At the r2SCAN+rVV10 level, WAg4Te4 in #1 shows a total magnetization per formula unit of 0.00 μB. According to DFT (r2SCAN), U2Tc3Si5 in P4/mnc (remark: the magnetic order is undecided) has a total magnetization per formula unit of 0.00 μB.